formula & space group & case & theory & S (300 K, doping 1e+18 cm⁻³) [μV K⁻¹] & S (300 K, doping 1e+19 cm⁻³) [μV K⁻¹] & S (300 K, doping 1e+20 cm⁻³) [μV K⁻¹] & S (300 K, doping 1e+21 cm⁻³) [μV K⁻¹] \\
\hline
orthorhombic CaLa$_2$O$_4$ & Pnma & p-type carriers & r2SCAN with spin–orbit coupling & 632 & 434 & 241 & 73 \\
wurtzite beryllium telluride & - & CB electrons & HSE06 with spin–orbit coupling & -549 & -353 & -179 & -77 \\
monoclinic WSiO$_5$ & C2/c & CB electrons & r2SCAN with spin–orbit coupling & -642 & -444 & -252 & -90 \\
AuInSnSe3 & Cmcm & electrons & HSE06 with spin–orbit coupling & -474 & -280 & -118 & -29 \\